HISS run on La4SbS7 in No. 115 finished: unit-cell volume (Z = 1) = 281.8 Å³
CHGNet 0.3.0 (machine-learned potential) run on W2MoO9 in P4/mmm finished: unit cell volume (Z = 1) = 172.3 Å³
DFT (PBEsol) run on MnCdAl2 in I4/mmm finished: volume of the conventional unit cell = 122.7 Å³, number of formula units Z = 2
r2SCAN+rVV10 run on MgZn2F6 in No. 162 finished: cell volume = 98.58 Å³, number of formula units Z = 1, volume per atom = 10.95 Å³
r2SCAN meta-GGA run on Mg3ZnO4 in No. 139 finished: volume of the unit cell = 150.4 Å³, number of formula units Z = 2
DFT (PBEsol) run on KSe in P63/mmc finished: unit cell volume (8 atoms) = 262.9 Å³
r2SCAN meta-GGA run on Lu2AsTe in No. 166 finished: cell volume V (hexagonal axes, 12 atoms) = 300.8 Å³
r2SCAN meta-GGA run on SrY2PdO5 in No. 127 finished: conventional cell volume = 241.6 Å³, number of atoms in the cell = 18, volume per atom = 13.42 Å³